orthorhombic Zn2CdSe2Te in Cmc2_1; Stillinger-Weber (force field); volume of the conventional unit cell: 628.6 Å³; number of formula units Z: 4
triclinic PdSe2Br6 in P-1; r2SCAN+D3(BJ); conventional cell volume (Z = 1): 276.2 Å³
CoSnAl2 in Cmcm; r2SCAN+rVV10; cell volume (16 atoms): 252.1 Å³
monoclinic InCu2IrSc4 in C2/m; r2SCAN; volume of the conventional unit cell: 292.0 Å³; number of formula units Z: 2; volume per atom: 18.25 Å³
CsAlSiO4 in Pnma; r2SCAN; cell volume V: 458.9 Å³; number of atoms in the cell: 28
orthorhombic Mo3W in Pmma; PBEsol; unit cell volume: 123.6 Å³; number of formula units Z: 2
NO3Cl in P212121; r2SCAN+D4; unit cell volume (20 atoms): 316.2 Å³; volume per atom: 15.81 Å³
CsLuGeO4 in Pna21; r2SCAN; unit cell volume: 579.3 Å³; number of atoms in the cell: 28; volume per atom: 20.69 Å³
tetragonal BiSrS2F in P4/nmm; r2SCAN+D3(BJ); unit cell volume: 225.8 Å³; number of atoms in the cell: 10
tetragonal Ag2PtPdMg4 in P4/mmm; r2SCAN+rVV10; cell volume: 132.0 Å³; number of formula units Z: 1
orthorhombic Cs2O2 in Immm; r2SCAN+rVV10; volume of the unit cell (Z = 2): 203.4 Å³
cubic RuLaNaCsO6 in F-43m; SevenNet-l3i5 (machine-learned potential); unit-cell volume: 647.5 Å³; number of atoms in the cell: 40
rhombohedral Sc2YLaO6 in R32; PBEsol; volume of the conventional unit cell (hexagonal axes): 380.9 Å³; number of atoms in the cell: 30
rhombohedral Zn5CdS4Te2 in R3; LDA; cell volume (hexagonal axes): 788.0 Å³; number of atoms in the cell: 36; volume per atom: 21.89 Å³
triclinic FeMnB2O6 in P-1; PBE+U; unit cell volume (Z = 1): 93.90 Å³; volume per atom: 9.390 Å³
In3Al2P3As2 in Imm2; BLYP; volume of the unit cell: 528.6 Å³; number of atoms in the cell: 20; volume per atom: 26.43 Å³